First-principles data

r2SCAN meta-GGA run on Y2ScHfP4 (space group P2/m, #10) finished: formation energy = -1.72 eV/atom
r2SCAN meta-GGA run on D022 TaAl3 (space group I4/mmm), (112) surface (remark: on (112), next to Ta) finished: r²SCAN barrier height ΔE‡ for dissociating adsorbed H2 = 0.09 eV, DFT-r2SCAN energy of side-by-side H2 dissociation products = -1.33 eV, transition-state (TS) energy for H2 splitting at the r2SCAN level = -0.82 eV
r2SCAN meta-GGA run on strontium yttrium tantalate (space group C2/m, #12) finished: energy spacing of the two uppermost valence bands = 0.04 eV
r2SCAN+U run on KSrNpCl6 (space group P-31c, #163) finished: magnitude of the Sr quadrupole coupling constant = 20.8 MHz, highest ν_NQR(Sr) = 3.46 MHz, electric field gradient Vzz at Cl = -3.02 ×10²¹ V/m², EFG asymmetry parameter η at the Cl site = 0.73, magnitude of the Cl quadrupole coupling constant = 5.96 MHz, highest ν_NQR(Cl) = 3.24 MHz
HSE06 hybrid DFT run on A-lanthanum oxide, substitutional Sr impurity at the La site paired with a substitutional Sr impurity at the La site (remark: the host may rearrange around Sr_La–Sr_La(+1); a lower state of Sr_La–Sr_La(+1) may be missing; the host may rearrange around Sr_La(+1)) finished: E_bind for Sr_La^{0} + Sr_La^{1+} → (Sr_La-Sr_La)^{1+} (energy cost of separating the pair) = 1.51 eV
HSE06 hybrid DFT run on ScPt6Zn (space group P4/mmm, #123) finished: volume = 15.2 Å³ per atom
r2SCAN meta-GGA run on Ba3AgTe2O9 (space group P-3m1) finished: Te 5p electron count per atom (filled states) = 1.4, EF-referenced center of mass of the occupied Te 5p partial DOS = -6.69 eV, O 2p electron count per atom (filled states) = 5.1, EF-referenced center of mass of the occupied O 2p partial DOS = -3.86 eV
r2SCAN meta-GGA run on YAuZnIn (space group F-43m, #216) finished: bulk modulus K = 88 GPa